DFT results

| Crystal | Space group | System | Theory | Result |
|---|---|---|---|---|
| GaLiPdBa | R3m, rhombohedral | - | LDA | average volume per atom 23 Å³/atom |
| NiGeTaO6 | P42nm, tetragonal | - | r2SCAN+U | ⟨q_Bader⟩(Ni) 1.52 e; ⟨q_Bader⟩(Ge) 2.58 e; ⟨q_Bader⟩(Ta) 3.06 e; ⟨q_Bader⟩(O) -1.19 e |
| PtTi3N | Pm-3m, cubic | - | r2SCAN | wavelength of the reflectance dip 430 nm; reflectance R(λ_dip) 42 % |
| NbHfAl | Imma | - | PBEsol | density of electronic states g(E) within roughly 0.2 eV on either side of the Fermi level 0.917 states/eV per atom; Voigt–Reuss–Hill shear modulus 61.46 GPa; polycrystalline Young's modulus (Hill) 159.4 GPa; Voigt-Reuss-Hill Poisson ratio ν_VRH 0.297; aggregate compressional wave velocity V_P 4.880 km/s; aggregate shear-wave velocity V_S 2.622 km/s |
| monoclinic alumina(100) covered by lithium sulfide (110) | - | - | r2SCAN+rVV10 | work of separation W_sep 0.653 J/m^2; minimum interfacial distance 2.05 Å; interfacial dipole shift 0.0744 eV |
| FeCoBi2O6 (010) | Cm, monoclinic | - | r2SCAN | E_surf 1.0 J/m^2 |
| Mo2CaO5 | P21/m, monoclinic | - | PBEsol | E_form -2.1 eV per atom |
| C6H6N2S | P21/c, monoclinic | - | r2SCAN+rVV10 | shear modulus μ 4.3 GPa; elastic modulus 11.7 GPa; Poisson's ratio ν 0.35; theoretical density 1.49 g/cm³; bulk modulus (K) 12.4 GPa; Ranganathan–Ostoja-Starzewski anisotropy index 3.7 |
| CoCeSb2 | P4/nmm, tetragonal | +1.6% biaxial strain parallel to (110) | r2SCAN | density of electronic states g(E) within roughly 0.2 eV on either side of the Fermi level 0.993 states/eV per atom; spin polarisation in the vicinity of the Fermi level 35.54 %; largest single-site spin moment (m_max) 1.186 μB |
| ordered In0.25Ga0.25Al0.5N | Pm, monoclinic | neutral missing N atom (V_N) (site 3 of 8), 32-atom supercell, referenced to the pure elements | PBEsol | ΔE_f 4.3 eV |
| ordered Ga0.625Al0.375Sb | Amm2, orthorhombic | - | PBEsol | average volume per atom 29 Å³/atom |
| Mn4C | Pm-3m, cubic | - | PBEsol+DMFT at 600 K with a fixed double counting, paramagnetic | E_g (DMFT, paramagnetic) 0.0 eV; largest unscreened (instantaneous) local moment along one axis within DMFT 4.00 μB; long-lived local magnetic moment (DMFT) 3.90 μB |
| SnSr2GeSe5 | Cmc21, orthorhombic | - | r2SCAN+rVV10 | Sr 4d projected DOS at the Fermi level (states/eV per Sr atom) 0.035; Sn 5s projected DOS at the Fermi level (states/eV per Sn atom) 0.30; Sn 5p projected DOS at the Fermi level (states/eV per Sn atom) 0.073; Ge 4s projected DOS at the Fermi level (states/eV per Ge atom) 0.054; Ge 4p projected DOS at the Fermi level (states/eV per Ge atom) 0.078; Se 4p projected DOS at the Fermi level (states/eV per Se atom) 0.17 |
| BiBaF7 | Pa-3, cubic | - | r2SCAN | effective mass of electrons 0.87 m₀ |
| PtScAs | F-43m, cubic | - | r2SCAN | real part of the dielectric function at 633 nm 19; optical dielectric constant (imaginary part, 633 nm) 12 |
| Al2BiSe4 | P4/nnc, tetragonal | valence-band holes | r2SCAN with spin–orbit coupling | Seebeck coefficient at 900 K and a carrier concentration of 1e+18 cm⁻³ 796 μV K⁻¹; Seebeck coefficient at 900 K and a carrier concentration of 1e+19 cm⁻³ 598 μV K⁻¹; Seebeck coefficient at 900 K and a carrier concentration of 1e+20 cm⁻³ 400 μV K⁻¹; Seebeck coefficient at 900 K and a carrier concentration of 1e+21 cm⁻³ 199 μV K⁻¹ |